Computed values

Sr₂ZnPtO₆ (space group No. 12) was studied in r²SCAN, where its bulk resistivity times mean free path along the axis where the product is largest equals 49.5 ×10⁻¹⁶ Ω m² and its degree of transport spin polarisation equals -100 %.